DFT results

Compound & Space group & Theory & Result \\
\hline
Na2SnF6 & P42/mnm & r2SCAN & unit cell volume 256.1 Å³; number of atoms in the cell 18 \\
La2PdCu3P4 & P-4m2 & r2SCAN & volume of the conventional unit cell (Z = 1) 170.4 Å³ \\
Sc3HgO & Pm-3m & r2SCAN & unit cell volume 85.00 Å³; number of atoms in the cell 5 \\
B2 AlPd & Pm-3m & PET-MAD-S 1.6 (machine-learned potential) & unit cell volume 28.41 Å³; number of atoms in the cell 2; volume per atom 14.21 Å³ \\
Pd6Sn2As & P-62m & r2SCAN & volume of the unit cell (Z = 1) 148.9 Å³; volume per atom 16.54 Å³ \\
Si3As4 & Fd-3m & MACE-MPA-0 (machine-learned potential) & cell volume (56 atoms) 1147 Å³ \\
CdSc4Sb4Se & R3m & PET-MAD-S 1.6 (machine-learned potential) & cell volume V (hexagonal axes, 30 atoms) 1035 Å³ \\
Sc2Be3Zn & P6_3/mmc & r2SCAN & unit-cell volume 165.4 Å³; number of atoms in the cell 12 \\
Ni2RhGa & I-4m2 & r2SCAN & cell volume V 97.20 Å³; number of formula units Z 2 \\
Pd3As & I-4 & r2SCAN & unit cell volume (Z = 8) 489.9 Å³ \\
Sc2BC2 & I4/mmm & PBEsol & unit cell volume (Z = 2) 115.3 Å³; volume per atom 11.53 Å³ \\
Rb3K2AgBiSb & R3m & HSE06 & volume of the unit cell (hexagonal axes) 984.3 Å³; number of formula units Z 3 \\
Zr2Mg & I4/mmm & PBEsol & unit cell volume (6 atoms) 133.7 Å³ \\
Sr2TiSnO6 & P4/mmm & PBE & unit cell volume 130.4 Å³; number of formula units Z 1; volume per atom 13.04 Å³ \\
TiO2 & P3_221 & PBE & cell volume V 180.8 Å³; number of formula units Z 3; volume per atom 20.09 Å³ \\
HfTaTi2N2 & Pm & r²SCAN+SOC & unit cell volume (Z = 1) 79.43 Å³ \\
Pb & Pm-3n & r2SCAN & volume of the unit cell 255.3 Å³; number of atoms in the cell 8; volume per atom 31.92 Å³ \\
Mn3Pb & Cmcm & r2SCAN & cell volume 290.1 Å³; number of formula units Z 4; volume per atom 18.13 Å³ \\
Zn2ScPd2 & C2/m & WC & unit cell volume 151.7 Å³; number of atoms in the cell 10 \\
CsAgBr2 & Cmcm & r2SCAN & unit cell volume (16 atoms) 550.1 Å³ \\
CuHgBeGaTe4 & I-4 & r2SCAN & unit cell volume 445.8 Å³; number of atoms in the cell 16 \\
Ge3Si & P-4m2 & LDA & unit-cell volume (4 atoms) 86.38 Å³ \\
MgAgNiAl & F-43m & LDA & conventional cell volume (16 atoms) 225.2 Å³ \\
Sr2O5I & C2 & r2SCAN & unit-cell volume 293.7 Å³; number of atoms in the cell 16; volume per atom 18.36 Å³ \\